crystal, symmetry, system, theory, result
P2Se6Zr, R3, -, r2SCAN+rVV10, hole mass (in the ab plane) 1.3 m_e; hole mass (along c) 5.8 m_e
ZrMn4Ni15, P4/mmm, (001) surface, DFT-r2SCAN, surface energy 2.2 J/m²
KNaTe, Pnma, -, r2SCAN+rVV10 shifted to the HSE06 gap, refractive index at long wavelengths 2.06; electronic permittivity 4.26; refractive index at 589 nm 2.20; birefringence at long wavelengths 0.019; birefringence at 589 nm 0.028; Abbe number 9.9
NaLiCdTe2, P3m1, -, r2SCAN with spin–orbit coupling, valence spin splitting 0.00 meV; conduction spin splitting 5 meV; conduction spin splitting coefficient α 0.33 eV Å